r2SCAN meta-GGA run on TiMn2Co [F-43m] finished: E_hull = 105 meV per atom, cohesive energy (E_coh) = 4.10 eV atom⁻¹, total density of states (TDOS) at EF = 0.45 per eV per atom, Sommerfeld constant without mass enhancement = 4.20 mJ/(mol K²), theoretical density = 6.70 g/cm3
r2SCAN meta-GGA run on tetragonal CuNiCaAs2 [I-4m2, No. 119] finished: E_hull = 52 meV per atom, cohesive energy (E_coh) = 3.91 eV atom⁻¹, total density of states (TDOS) at EF = 0.29 per eV per atom, Sommerfeld constant without mass enhancement = 3.45 mJ/(mol K²), theoretical density = 6.14 g/cm3
r2SCAN meta-GGA run on TaIr3Al2 [P4/mmm] finished: E_hull = 0.0 meV per atom, cohesive energy (E_coh) = 7.04 eV atom⁻¹, total density of states (TDOS) at EF = 0.26 per eV per atom, Sommerfeld constant without mass enhancement = 3.72 mJ/(mol K²), theoretical density = 15.83 g/cm3, E_form (SOC) = -0.940 eV atom⁻¹
r2SCAN meta-GGA run on MnIrAl2 [I4/mmm] finished: E_hull = 29 meV per atom, cohesive energy (E_coh) = 5.10 eV atom⁻¹, total density of states (TDOS) at EF = 0.32 per eV per atom, Sommerfeld constant without mass enhancement = 2.96 mJ/(mol K²), theoretical density = 9.14 g/cm3, E_form (SOC) = -0.704 eV atom⁻¹
r2SCAN meta-GGA run on monoclinic IrRh2Fe [Cm, No. 8] finished: E_hull = 32 meV per atom, cohesive energy (E_coh) = 5.77 eV atom⁻¹, total density of states (TDOS) at EF = 0.84 per eV per atom, Sommerfeld constant without mass enhancement = 7.92 mJ/(mol K²), theoretical density = 13.89 g/cm3, E_form (SOC) = -0.105 eV atom⁻¹
PBEsol+DMFT run on tetragonal AlGaMn [P42/mmc, No. 131] finished: electronic specific heat coefficient = 26.403 mJ/(mol K²)
r²SCAN, harmonic, at constant volume run on tetragonal HgAg2SiSe4 [I-42m, No. 121] finished: lattice specific heat at 298 K in the harmonic approximation (r2SCAN) = 188.8 J/(mol K)
r²SCAN+rVV10 run on La2RhSe [Cmcm] finished: E_hull = 75 meV per atom, cohesive energy (E_coh) = 5.70 eV atom⁻¹, total density of states (TDOS) at EF = 0.77 per eV per atom, Sommerfeld constant without mass enhancement = 7.24 mJ/(mol K²), theoretical density = 7.28 g/cm3
PBEsol+DMFT run on hexagonal VGe2 [P6222, No. 180] finished: electronic specific heat coefficient = 8.043 mJ/(mol K²)
r²SCAN+U run on trigonal RuFeBaO6 [P312, No. 149] finished: E_hull = 96 meV per atom, total density of states (TDOS) at EF = 0.15 per eV per atom, Sommerfeld constant without mass enhancement = 3.24 mJ/(mol K²), theoretical density = 4.93 g/cm3
r²SCAN+rVV10 run on orthorhombic BiZnAu [Cmcm, No. 63] finished: E_hull = 111 meV per atom, cohesive energy (E_coh) = 2.72 eV atom⁻¹, total density of states (TDOS) at EF = 0.28 per eV per atom, Sommerfeld constant without mass enhancement = 1.98 mJ/(mol K²), theoretical density = 11.82 g/cm3, E_form (SOC) = -0.043 eV atom⁻¹
r²SCAN+rVV10 run on orthorhombic CdNaCs2As2 [Ibam, No. 72] finished: E_hull = 56 meV per atom, cohesive energy (E_coh) = 2.21 eV atom⁻¹, total density of states (TDOS) at EF = 0.50 per eV per atom, Sommerfeld constant without mass enhancement = 7.14 mJ/(mol K²), theoretical density = 4.67 g/cm3
harmonic phonons (r²SCAN, with PBEsol+U's Born charges) run on monoclinic FeSrTeO6 [C2, No. 5] finished: high-to-low edge ratio of the lowest-lying vibrational band gap at the r2SCAN level (1 if no gap opens) = 1.01, r2SCAN-calculated energy of zero-point motion = 68.9 meV per atom, lattice vibrational entropy (r2SCAN, T = 298 K) = 175.5 J/(mol K), lattice specific heat at 298 K in the harmonic approximation (r2SCAN) = 168.3 J/(mol K)
PBEsol+DMFT run on orthorhombic AlNb2HfC4 [Pmmm, No. 47] finished: electronic specific heat coefficient = 4.592 mJ/(mol K²)
r²SCAN, harmonic run on Heusler AlNbCo2 [Fm-3m, No. 225] finished: lattice vibrational entropy (r2SCAN, T = 298 K) = 101.2 J/(mol K), r2SCAN frequency of the highest-lying Γ phonon before the LO-TO correction = 324 1/cm, most negative vibrational frequency with the r2SCAN meta-GGA (0 if all frequencies are real) = 0 1/cm, lowest Γ-point optical phonon frequency (r2SCAN, negative if imaginary) = 224 1/cm, ⟨ωph⟩ (r2SCAN) = 227 1/cm, r2SCAN-calculated energy of zero-point motion = 42.2 meV per atom
PBEsol+DMFT run on Ti2Nb2CoAl7 [Imm2] finished: electronic specific heat coefficient = 27.35 mJ/(mol K²)